Simulation summary

r2SCAN gives MoO5Sr2 [C2/m, No. 12] (remark: elastically unstable) an elastic constant (C44) of -12.8 GPa, an elastic constant (C55) of 5.9 GPa, an elastic constant (C66) of -9.6 GPa, an elastic constant (C15) of 5.5 GPa, an elastic constant (C25) of -3.5 GPa and an elastic constant (C35) of -9.3 GPa.
PBEsol predicts that PtSr2Zn [R3m, No. 160] has a lowest optical phonon at the zone centre (negative if imaginary) of 76.46 cm⁻¹.
HSE06 gives ClCoF [P2_1/m, No. 11] a calculated band gap of 4.4 eV.
r2SCAN predicts that the (021) surface of Ba2V2O7 [C2/m] has a surface ionization energy of 7.1 eV.
r2SCAN+U+rVV10 gives Br3Cl4CsW3 [P-31c, No. 163] an electrons per atom (filled shells, Cl 3p) of 5.3 and a band centre from the valence band top (filled shells, Cl 3p) of -4.33 eV.
r2SCAN+rVV10 with HSE06 band edges predicts that a hexagonal MnAs (10-10) contact to monoclinic SrNb2O6 (010) (remark: this method failed a lab check: a barrier's change between two metals on one substrate) has an electron barrier of 0.85 eV and a hole barrier of 3.66 eV.
HSE06 gives Cl3IrTe6 [R-3c, No. 167] a calculated least direct gap of 2.00 eV, a calculated band gap with spin-orbit coupling of 1.29 eV and a calculated least direct gap with spin-orbit coupling of 1.50 eV.
r2SCAN gives Bi2ScIrO8 [Cmmm] a quadrupole coupling size (Sc) of 31.3 MHz and a highest NQR line (Sc) of 6.70 MHz.
HSE06 gives SSeSn [C2/m, No. 12] an electronic permittivity of 7.03, a refractive index of 2.65, a birefringence of 0.592, a reflectance below the gap of 0.205 and an electronic polarisability of 12.0 Å³ per formula unit.
optB86b-vdW gives PtSe3TeTi [P3m1, No. 156] a density of states within about 0.4 eV of the Fermi level of 0.489 states/eV per atom.
r2SCAN predicts that Mg2Au8Al [Immm] has a states at Fermi level with spin-orbit coupling of 0.28 per eV per atom.
r2SCAN+rVV10 predicts that ordered Ba0.5Sr0.5ZrO3 [I4mm, No. 107] has a formation energy of -3.6 eV/atom.